Simulation summary

- a-MgSrO2 on GaN: DFT (r2SCAN) (remark: a learned potential made the glass) insulator density 3.736 g/cc, ε_inf (insulator) 3.114
- amorphous Hf0.9Ca0.1O1.16N0.5 on 4H-SiC: DFT (r2SCAN) (remark: a learned potential made the glass) insulator density 8.996 g/cc, ε_inf (insulator) 4.943
- amorphous Hf0.9Ca0.1O1.9 on Si: DFT (r2SCAN) (remark: a learned potential made the glass; this method failed its lab check) insulator density 8.513 g/cc, ε_inf (insulator) 4.005
- a-Ge0.8Sc0.2O1.9 on 4H-SiC: DFT (r2SCAN) (remark: a learned potential made the glass) insulator density 3.563 g/cc, ε_inf (insulator) 2.788
- a-Hf0.5Sc0.5O1.07N0.46 on GaN: DFT (r2SCAN) (remark: a learned potential made the glass) insulator density 6.903 g/cc, ε_inf (insulator) 5.098
- amorphous Y2O3 on GaN: DFT (r2SCAN) (remark: a learned potential made the glass) insulator density 4.997 g/cc, ε_inf (insulator) 3.810
- a-Sc0.5Ti0.5O1.07N0.46 on In2AsP: DFT (r2SCAN) (remark: a learned potential made the glass; this method failed its lab check) insulator density 3.669 g/cc, ε_inf (insulator) 5.401
- amorphous B0.8Ba0.2O1.4 on 4H-SiC: DFT (r2SCAN) (remark: a learned potential made the glass) insulator density 2.74 g/cc, ε_inf (insulator) 2.29
- amorphous Sc0.6La0.4O1.5 on Si: DFT (r2SCAN) (remark: a learned potential made the glass; this method failed its lab check) insulator density 4.844 g/cc, ε_inf (insulator) 4.187
- a-Al0.5Sn0.5O1.5N0.17 on GaN: DFT (r2SCAN) (remark: a learned potential made the glass) insulator density 4.80 g/cc
- a-B0.7Sc0.3O1.5 on AlGaAs2: DFT (r2SCAN) (remark: a learned potential made the glass; this method failed its lab check) insulator density 2.281 g/cc, ε_inf (insulator) 2.576
- amorphous Zr0.7Lu0.3O1.85 on GaN: DFT (r2SCAN) (remark: a learned potential made the glass) insulator density 6.382 g/cc, ε_inf (insulator) 4.242